Simulation summary

- Ba6BiSe4 (Cmcm): r²SCAN+rVV10 shear modulus 17.8 GPa, Young's modulus 45.1 GPa, Poisson ratio 0.27, density 5.17 g/cm³, hydrostatic bulk modulus 32.4 GPa, universal anisotropy index 0.44
- LaBiSe3 (P2_1/m): r²SCAN+rVV10 shear modulus 23.0 GPa, Young's modulus 60.7 GPa, Poisson ratio 0.32, density 6.64 g/cm³, hydrostatic bulk modulus 54.1 GPa, universal anisotropy index 0.98
- cubic Ba2BiSbO6: r2SCAN meta-GGA shear modulus 65.4 GPa, Young's modulus 169 GPa, Poisson ratio 0.29, density 7.38 g/cm³, hydrostatic bulk modulus 134 GPa, universal anisotropy index 0.47
- ScZnGaGe (Pmmm): r2SCAN meta-GGA shear modulus 35.4 GPa, Young's modulus 93.3 GPa, Poisson ratio 0.32, density 6.24 g/cm³, hydrostatic bulk modulus 84.1 GPa, universal anisotropy index 0.40
- As8Se3 (R-3m): r²SCAN+rVV10 shear modulus 24.8 GPa, Young's modulus 61.7 GPa, Poisson ratio 0.25, density 5.57 g/cm³, hydrostatic bulk modulus 28.2 GPa, universal anisotropy index 3.9
- LuFe2CrO6 (R3): r²SCAN+U shear modulus 83 GPa, Young's modulus 218 GPa
- silicon ditelluride (I-42d): r²SCAN+rVV10 shear modulus 12.0 GPa, Young's modulus 30.0 GPa, Poisson ratio 0.26, density 4.73 g/cm³, hydrostatic bulk modulus 19.5 GPa, universal anisotropy index 5.1; vs experiment: SiTe2 (phase not stated): density 4.39 g/cm³
- rhombohedral double perovskite lanthanum nickel manganite: r²SCAN+U shear modulus 67.9 GPa, Young's modulus 181 GPa, Poisson ratio 0.33, density 6.96 g/cm³, hydrostatic bulk modulus 178 GPa, universal anisotropy index 0.58
- monoclinic magnesium tungstate: r2SCAN meta-GGA shear modulus 67 GPa, Young's modulus 175 GPa
- HfCoGa5 (P4/mmm): r2SCAN meta-GGA shear modulus 61.0 GPa, Young's modulus 157 GPa, Poisson ratio 0.29, density 8.88 g/cm³, hydrostatic bulk modulus 121 GPa, universal anisotropy index 0.17
- Cs2HfTe3O12 (R-3m): r2SCAN meta-GGA shear modulus 88 GPa, Young's modulus 213 GPa
- Pm3Er (P63/mmc): DFT (PBEsol) shear modulus 18 GPa, Young's modulus 47 GPa